Calculated properties

AuBSi (#194); PBEsol; cell volume: 82.06 Å³; number of atoms in the cell: 6
HfZrTiN<sub>3</sub> (#156); SevenNet-l3i5 (machine-learned potential); unit cell volume (Z = 1): 67.40 Å³
Na<sub>2</sub>SnTeO<sub>6</sub> (#163); r2SCAN; unit-cell volume (Z = 2): 264.2 Å³
EuGe16Te31 (P1); r²SCAN+rVV10; volume of the conventional unit cell: 1602 Å³; number of formula units Z: 1
CdBe<sub>7</sub>Ge<sub>8</sub>N<sub>16</sub> (#1); r²SCANh; cell volume: 307.5 Å³; number of atoms in the cell: 32
Zr3Ti2Si3 (P63/mcm); PBEsol; unit cell volume: 273.0 Å³; number of atoms in the cell: 16; volume per atom: 17.06 Å³
TiV<sub>3</sub> (#123); LDA; unit cell volume (4 atoms): 53.10 Å³; volume per atom: 13.28 Å³
Tb5SnTe5 (C2/m); r²SCAN+rVV10; unit cell volume: 699.2 Å³; number of atoms in the cell: 22
LaCeMn<sub>2</sub>Sb<sub>2</sub>O<sub>2</sub> (#99); r2SCAN; unit-cell volume: 171.0 Å³; number of atoms in the cell: 8; volume per atom: 21.37 Å³
TaW3Mo4 (Pmmm); r2SCAN; volume of the unit cell (Z = 1): 127.8 Å³; volume per atom: 15.98 Å³
Sr2PdCu (R3m); PBEsol; unit-cell volume (hexagonal axes): 372.8 Å³; number of formula units Z: 3
Li<sub>3</sub>SbS<sub>4</sub> (#121); PBEsol; volume of the conventional unit cell (16 atoms): 341.6 Å³; volume per atom: 21.35 Å³
Ca2ZnP2 (I4/mmm); r2SCAN; unit cell volume (10 atoms): 259.6 Å³
NiNbSe<sub>3</sub> (#12); LDA; unit cell volume (20 atoms): 400.6 Å³
K<sub>3</sub>NaTh<sub>2</sub>Se<sub>6</sub> (#12); r²SCAN+rVV10; conventional cell volume: 736.3 Å³; number of formula units Z: 2
TaNiGa (#216); HSE06; conventional cell volume: 184.8 Å³; number of atoms in the cell: 12